Crystal & Space group & Case & Theory & Remark & Result \\
\hline
Mg13Ir3 & R-3c & - & r2SCAN & - & shear modulus 28.7 GPa; Young modulus 75.2 GPa; Poisson ratio (ν) 0.31; density 4.77 g cm⁻³; bulk modulus B 65.4 GPa; universal anisotropy factor AU 0.03 \\
MnPd2Ag & I4/mmm & - & r2SCAN & - & maximum ρλ over the transport axes 14.0 ×10⁻¹⁶ Ω m² \\
NbNi2Cu2 & Cmcm & (010) surface, no spin & r2SCAN & - & vacuum work function 4.98 eV \\
GaAlBAs2P & P1 & P1 order with 56% unlike pairs & PET-OMat-S+D3(BJ) (machine-learned potential) & - & B0 91 GPa \\
HfH2Te & R3m & - & r2SCAN & - & Hf-projected mean phonon frequency 124 1/cm; H-projected mean phonon frequency 947 1/cm; Te-projected mean phonon frequency 141 1/cm \\
Mg3Ag7Zn2 & I4/mmm & - & r2SCAN & - & real permittivity ε′ at 633 nm -12; imaginary part of the dielectric function at 633 nm 6.2 \\
IrTe2 & Pnnm & - & r2SCAN+rVV10 & - & formation energy -0.24 eV per atom \\
largely disordered LaRu/amorphous Al2O3, with 2 O/nm² at the interface & - & - & r2SCAN & a learned potential made the glass; this method failed its lab check & effective gate work function φm,eff 3.045 eV \\